First-principles data

Q: What does PBEsol give for Ga2F3 (C2/m)?
A: The E_onset (α = 10 μm⁻¹) is 3.115 eV, the R at 589 nm is 15.64 %, the index of refraction at 589 nm is 2.308, the extinction coefficient k at 589 nm is 0.000, the index of refraction at 193 nm is 1.519 and the extinction coefficient k at 193 nm is 0.880.